With r2SCAN+rVV10, we obtain for Cu2CrS4 (space group P-42m, No. 111) (calculated at 300 K) an a-axis κ_ph within one 100 nm crystallite of 7.4 W/(m K), a κ_L ∥ b (within one 100 nm grain) of 7.4 W/(m K) and a κ_L along c in a single 100 nm grain of 1.1 W/(m K).
With r2SCAN+rVV10, we obtain for R-3m GeSb2Te4(0001) on Ibam Ba2ZnSb2(010) a work of separation (WoS) of 0.50 J/m2 and a shortest interfacial contact distance of 3.49 Å.
With PBEsol, we obtain for AuMg3Zn2 (space group Amm2, No. 38) an electronic density of states near the Fermi level (within about 0.2 eV) of 0.239 states/eV per atom, a Hill-averaged shear modulus G_H of 34.93 GPa, a Young's modulus (Voigt–Reuss–Hill average) of 89.56 GPa, a Poisson's ratio (Voigt–Reuss–Hill average) of 0.282, a polycrystalline longitudinal elastic wave velocity v_l of 4.205 km/s and a transverse sound velocity v_t of the polycrystalline aggregate of 2.317 km/s.
With WC, we obtain for B2Al4As5P (space group P3m1, No. 156) an average volume per atom of 19 Å³ per atom.
Calculations on Ti4ZnPN2 (space group P-6m2) with r2SCAN yield an Im ε_inter at ħω = 0.5 eV of 60, an Im ε_inter at ħω = 0.75 eV of 54, an Im ε_inter at ħω = 1 eV of 44, an Im ε_inter at ħω = 1.25 eV of 29, an Im ε_inter at ħω = 1.5 eV of 24 and an Im ε_inter at ħω = 2 eV of 19.
Calculations on KV2O5 (space group Pmmn, No. 59) with PBEsol yield a ΔE_f of -2.4 eV/atom.
Calculations on the AuAg4In(100) surface (space group Cmmm, No. 65) (film thickness 6.1 Å) with PBEsol (remark: doubtful) yield an electronic density of states near the Fermi level (within about 0.2 eV) of 0.289 states/eV per atom.
Calculations on a BeAu/SiGe (001) stack with r2SCAN with HSE06 band edges (remark: this method failed its lab check) yield an electron injection barrier of 0.83 eV and a hole injection barrier of 0.20 eV.